Simulation summary

| Crystal | Space group | Case | Theory | Result |
|---|---|---|---|---|
| tetragonal HfGeSe | P4/nmm | - | r2SCAN+rVV10 | formation enthalpy -1.09 eV atom⁻¹ |
| rhombohedral IrAuF₆ | R-3 | - | r2SCAN | largest local magnetic moment (spin contribution) 0.892 μ_B |
| orthorhombic MgBi | P2₁2₁2₁ | - | r2SCAN+rVV10 shifted to the HSE06 gap | refractive index along the a axis at 589 nm 3.92; refractive index at 589 nm for light polarized along b 4.36; refractive index at 589 nm for light polarized along c 3.95 |
| hexagonal NbMo₃Co₃ | P-6m2 | -2.25% uniaxial strain along [11-20], other dimensions held | r2SCAN | nearest-neighbor distance averaged over all atoms 2.437 Å; shortest Nb nearest-neighbour distance 2.710 Å; longest center-to-vertex distance in the Nb coordination polyhedron 2.992 Å |